Calculations on ZrTiTe4 (C2/m) with r²SCAN+rVV10 yield a unit cell volume of 349.8 Å³ and a number of formula units Z of 2. With SCAN, we obtain for α-WSi2 a unit-cell volume (6 atoms) of 79.80 Å³. Calculations on Ti6Ge5 (Ibam, no. 72) with r²SCAN yield a cell volume of 698.3 Å³ and a number of atoms in the cell of 44. Calculations on GaTiO3F (P4/m) with r²SCAN yield a unit-cell volume (24 atoms) of 305.3 Å³. Calculations on MgHgF3 (Pm-3m, no. 221) with AM05+U yield a volume of the unit cell of 64.59 Å³ and a number of atoms in the cell of 5. Calculations on W4Cr (R-3m) with PET-OMat-S (machine-learned potential) yield a cell volume (hexagonal axes, Z = 3) of 230.3 Å³ and a volume per atom of 15.35 Å³. Calculations on Tl2Cu2Hf3Se8 (C2/m) with r²SCAN yield a cell volume (30 atoms) of 744.3 Å³ and a volume per atom of 24.81 Å³. Calculations on Na2GaRhSe4 (P2/m) with HSE06 yield a unit cell volume of 352.2 Å³, a number of atoms in the cell of 16 and a volume per atom of 22.01 Å³. Calculations on RaThTe4 (P21) with r²SCAN+rVV10 yield a cell volume V of 418.0 Å³ and a number of formula units Z of 2. Calculations on LiBO2 (C2/c, no. 15) with MACE-MPA-0+D3(BJ) (machine-learned potential) yield a unit cell volume (Z = 4) of 155.8 Å³ and a volume per atom of 9.736 Å³. Calculations on Ca2NCl (R-3m) with r²SCAN+D3(BJ)-ATM yield a unit cell volume (hexagonal axes) of 223.9 Å³ and a number of atoms in the cell of 12. With optB88-vdW, we obtain for HfTaS2Se2 (Pm, no. 6) a conventional cell volume of 133.0 Å³, a number of atoms in the cell of 6 and a volume per atom of 22.17 Å³. With PBE, we obtain for Ti2SiN4 (Cc, no. 9) (remark: doubtful: it relaxed to a cell whose proportions differ from the given one's by over 8%) a cell volume V (Z = 4) of 330.4 Å³ and a volume per atom of 11.80 Å³. With SevenNet-0 (machine-learned potential), we obtain for Zr3Sn3N8 (R-3m) a cell volume (hexagonal axes, 42 atoms) of 572.9 Å³ and a volume per atom of 13.64 Å³. Calculations on K6Au2SeS3 (R3, no. 146) with PBEsol yield a unit cell volume (hexagonal axes) of 1140 Å³ and a number of formula units Z of 3. With optPBE-vdW, we obtain for GaGeAs (R-3m, no. 166) a cell volume (hexagonal axes, 18 atoms) of 437.9 Å³.